Simulation summary

r2SCAN run on Na₁₀EuSn₁₂ (I4̄3m) finished: shortest Sn–Sn bond length = 2.90 Å, distance between the nearest sodium and tin atoms = 3.22 Å, distance between the nearest europium and tin atoms = 3.45 Å
r2SCAN run on Ni5CuZn6 (Cmmm) finished: distance between the nearest nickel and zinc atoms = 2.46 Å, distance between the nearest copper and zinc atoms = 2.49 Å
r2SCAN+U run on Ba₂CuMn₂F₁₄ (C2/c) finished: distance between the nearest manganese and fluorine atoms = 1.77 Å, distance between the nearest copper and fluorine atoms = 1.82 Å, distance between the nearest barium and fluorine atoms = 2.58 Å
r2SCAN run on La₃Ni₄Ge₂Si₂ (Immm) finished: distance between the nearest nickel and silicon atoms = 2.34 Å, distance between the nearest nickel and germanium atoms = 2.39 Å, distance between the nearest lanthanum and nickel atoms = 3.10 Å, distance between the nearest lanthanum and germanium atoms = 3.12 Å
r2SCAN+rVV10 run on Sc3ZrBi4 (Cmmm) finished: distance between the nearest scandium and bismuth atoms = 2.98 Å, distance between the nearest zirconium and bismuth atoms = 2.99 Å
r2SCAN+rVV10 run on C₁₆H₂₀Br₆N₆O₂Re (P1̄) finished: distance between the nearest nitrogen and hydrogen atoms = 1.04 Å, distance between the nearest carbon and hydrogen atoms = 1.08 Å, shortest N–N bond length = 1.31 Å, distance between the nearest carbon and nitrogen atoms = 1.36 Å, distance between the nearest carbon and oxygen atoms = 1.38 Å, distance between the nearest hydrogen and bromine atoms = 2.23 Å
r2SCAN run on Zn₃Al₇ (C2/m) finished: distance between the nearest zinc and aluminum atoms = 2.77 Å, shortest Al–Al bond length = 2.80 Å
r2SCAN run on La₂Ni₉Zn (Cmmm) finished: shortest Ni–Ni bond length = 2.43 Å, distance between the nearest nickel and zinc atoms = 2.49 Å, distance between the nearest lanthanum and nickel atoms = 2.83 Å
r2SCAN+rVV10 run on Rb3Sr2USe6 (C2/m) finished: distance between the nearest uranium and selenium atoms = 2.79 Å, distance between the nearest strontium and selenium atoms = 3.10 Å, distance between the nearest rubidium and selenium atoms = 3.37 Å
r2SCAN run on Ag2ZrS3 (C2/m) finished: distance between the nearest silver and sulfur atoms = 2.43 Å, distance between the nearest zirconium and sulfur atoms = 2.44 Å
r2SCAN run on NaPF6·H2O (Pnna) finished: distance between the nearest hydrogen and oxygen atoms = 0.97 Å, distance between the nearest phosphorus and fluorine atoms = 1.61 Å, distance between the nearest sodium and fluorine atoms = 2.30 Å
r2SCAN+rVV10 run on Na₃AgU₂Te₆ (C2/m) finished: distance between the nearest uranium and tellurium atoms = 3.05 Å, distance between the nearest silver and tellurium atoms = 3.10 Å, distance between the nearest sodium and tellurium atoms = 3.17 Å
r2SCAN run on Cu₂Ta₄O₁₁ (C2/c) finished: distance between the nearest copper and oxygen atoms = 1.86 Å, distance between the nearest tantalum and oxygen atoms = 1.91 Å
r2SCAN run on Ir (R-3m) finished: shortest Ir–Ir bond length = 2.71 Å
r2SCAN+rVV10 run on Tl₂Cu(SeO₃)₂ (C2/m) finished: distance between the nearest selenium and oxygen atoms = 1.69 Å, distance between the nearest copper and oxygen atoms = 1.92 Å, distance between the nearest thallium and oxygen atoms = 2.47 Å
r2SCAN run on CrPtB (Cmcm) finished: shortest B–B bond length = 1.74 Å, distance between the nearest platinum and boron atoms = 2.15 Å, distance between the nearest chromium and boron atoms = 2.28 Å
r2SCAN+rVV10 run on C₁₄H₂₁NO₃ (P2₁) finished: distance between the nearest hydrogen and nitrogen atoms = 1.04 Å, distance between the nearest carbon and hydrogen atoms = 1.08 Å, distance between the nearest carbon and oxygen atoms = 1.25 Å, shortest C–C bond length = 1.38 Å
r2SCAN run on Sr2MgCu6Zn (C2/m) finished: shortest Cu–Cu bond length = 2.42 Å, distance between the nearest copper and zinc atoms = 2.45 Å, distance between the nearest magnesium and copper atoms = 2.58 Å, distance between the nearest strontium and copper atoms = 3.22 Å
r2SCAN+rVV10 run on La₂PtS (R3̄m) finished: distance between the nearest lanthanum and platinum atoms = 2.96 Å, distance between the nearest lanthanum and sulfur atoms = 3.04 Å
r2SCAN+rVV10 run on Cs₂Ag₂ThS₄ (C2/m) finished: distance between the nearest silver and sulfur atoms = 2.56 Å, distance between the nearest thorium and sulfur atoms = 2.80 Å, distance between the nearest cesium and sulfur atoms = 3.49 Å
r2SCAN run on SrCa2Au4 (Immm) finished: shortest Au–Au bond length = 2.77 Å, distance between the nearest calcium and gold atoms = 3.07 Å, distance between the nearest strontium and gold atoms = 3.31 Å
r2SCAN+rVV10 run on CdSnSb2 (I-42d) finished: distance between the nearest cadmium and antimony atoms = 2.81 Å, distance between the nearest tin and antimony atoms = 2.82 Å
r2SCAN run on Ca₂CuGe₂ (C2/m) finished: distance between the nearest copper and germanium atoms = 2.50 Å, distance between the nearest calcium and germanium atoms = 3.04 Å
r2SCAN run on Sc₅Si₂As (I4/mcm) finished: shortest Si–Si bond length = 2.57 Å, distance between the nearest scandium and silicon atoms = 2.74 Å, distance between the nearest scandium and arsenic atoms = 2.93 Å
r2SCAN run on Ni₃InTe₂ (I4/mmm) finished: distance between the nearest nickel and tellurium atoms = 2.48 Å, distance between the nearest nickel and indium atoms = 2.66 Å
r2SCAN run on LiYRuH₆ (F4̄3m) finished: distance between the nearest ruthenium and hydrogen atoms = 1.69 Å, distance between the nearest lithium and hydrogen atoms = 2.42 Å, distance between the nearest yttrium and hydrogen atoms = 2.42 Å
r2SCAN+rVV10 run on YTe3 (Cmcm) finished: shortest Te–Te bond length = 3.05 Å, distance between the nearest yttrium and tellurium atoms = 3.19 Å
r2SCAN run on TiCu₅Zn₄ (P4/mmm) finished: distance between the nearest copper and zinc atoms = 2.51 Å, distance between the nearest titanium and copper atoms = 2.69 Å
r2SCAN+rVV10 run on Sr₂SiS₄ (Pnma) finished: distance between the nearest silicon and sulfur atoms = 2.12 Å, distance between the nearest strontium and sulfur atoms = 2.90 Å
r2SCAN run on Ba₂CaAu₃Sn₄ (P4̄m2) finished: distance between the nearest gold and tin atoms = 2.74 Å, distance between the nearest calcium and tin atoms = 3.05 Å, distance between the nearest barium and tin atoms = 3.65 Å
r2SCAN run on CrMn₄Al₃ (P4/mmm) finished: distance between the nearest chromium and manganese atoms = 2.59 Å, distance between the nearest manganese and aluminum atoms = 2.64 Å
r2SCAN+rVV10 run on ZnAl2Te2Se2 (C2) finished: distance between the nearest aluminum and selenium atoms = 2.41 Å, distance between the nearest zinc and selenium atoms = 2.50 Å, distance between the nearest aluminum and tellurium atoms = 2.60 Å